Computed values

formula	symmetry	method	result
Pb4SeTe3	Pmmm, #47	HSE	unit cell volume 266.6 Å³; number of formula units Z 1
MgTiRuSi	F-43m, #216	r²SCAN	unit cell volume (Z = 4) 226.7 Å³; volume per atom 14.17 Å³
LaNi4O(AsO3)(AsO4)2	P1	r²SCAN	unit cell volume 244.4 Å³; number of atoms in the cell 20; volume per atom 12.22 Å³
LiOH	P4/nmm, #129	LDA	unit cell volume (6 atoms) 47.73 Å³; volume per atom 7.954 Å³